## BaCuMnTe3 (Cmcm)
r2SCAN+rVV10 results
volume magnetization μ0M: 0.28 T
spin polarisation P(EF): 78 %

## orthorhombic Y-Ir-Zn-Al compound Y2Ir2ZnAl (Ibam)
r²SCAN results
remark: metallic, and in good metals electrons carry most of the heat
Pugh's ratio B/G: 3.28
longitudinal speed of sound: 4.22 km s⁻¹
vt: 1.97 km s⁻¹
vm: 2.21 km s⁻¹
characteristic Debye temperature Θ: 246 K
minimum lattice thermal conductivity: 0.63 W m⁻¹ K⁻¹